First-principles data

- zirconium monosilicide (ZrSi) (C2/c, monoclinic): PET-OMAD-S (machine-learned potential) unit cell volume (Z = 4) 138.3 Å³, volume per atom 17.28 Å³
- HfZr (P-6m2): DFT-PBE unit cell volume (2 atoms) 45.94 Å³
- Lu5ScBi3Te3 (Cm, monoclinic): PET-OMAD-S (machine-learned potential) unit cell volume (Z = 2) 665.8 Å³, volume per atom 27.74 Å³
- BaSbO2(OH)3 (C2/m): r2SCAN+rVV10 unit cell volume (40 atoms) 437.6 Å³, volume per atom 10.94 Å³
- HfZrTi4N6 (C2/m, monoclinic): MACE-MPA-0 (machine-learned potential) unit cell volume 251.1 Å³, number of atoms in the cell 24
- GeSi5N8 (I-4, tetragonal): MACE-MPA-0 (machine-learned potential) unit cell volume 281.5 Å³, number of formula units Z 2, volume per atom 10.05 Å³
- CdHg2Zn2Se5 (R3m, rhombohedral): DFT-r2SCAN unit cell volume (hexagonal axes) 797.5 Å³, number of atoms in the cell 30
- NbRu5 (Cmmm): DFT-PBEsol unit cell volume 168.6 Å³, number of atoms in the cell 12